Simulation summary

Q: What does mBEEF give for Ta2RuN3 (10-10) [P-62m] (17.7 Å film)?
A: The density of states within about 0.2 eV of the Fermi level is 0.455 states/eV per atom.

Task: estimate the DFT-PBEsol result for CaLaPdAu [F-43m].
Answer: density of states within about 0.2 eV of the Fermi level 0.599 states/eV per atom, mean Fermi velocity 5.653 10⁵ m/s, shear modulus (Hill average) 23.79 GPa, Young's modulus (Hill average) 64.21 GPa, elastic constant C11 103.0 GPa and elastic constant C12 55.44 GPa

Task: estimate the r2SCAN+SOC result for Ru5Ir4 (1 0 0) [I4/mmm] (16.1 Å film).
Answer: density of states within about 0.2 eV of the Fermi level 1.092 states/eV per atom

Task: estimate the DFT-PBEsol result for Ca2AuPd [Fm-3m].
Answer: density of states within about 0.2 eV of the Fermi level 0.467 states/eV per atom

Q: What does DFT-r2SCAN give for Fe3Pt4In [Pmmm] (on the lattice of Fe3Pt4Al)?
A: The density of states within about 0.2 eV of the Fermi level is 0.525 states/eV per atom, the spin polarisation near the Fermi level is -58.63 %, the largest spin moment on one atom is 3.284 μB and the orbital moment of the most magnetic element is 0.061 μB.

Task: estimate the optPBE-vdW result for a (110) film of Cr3Pd2 (about 8 Å thick).
Answer: density of states within about 0.2 eV of the Fermi level 0.957 states/eV per atom

Task: estimate the SCAN result for IrAg2CuAl4 [P3m1] (+1.5% biaxial strain in the (0001) plane).
Answer: density of states within about 0.2 eV of the Fermi level 0.227 states/eV per atom

Q: What does DFT-PBEsol give for CdPd5Zn2 [I4/mmm] (remark: doubtful)?
A: The density of states within about 0.2 eV of the Fermi level is 0.331 states/eV per atom.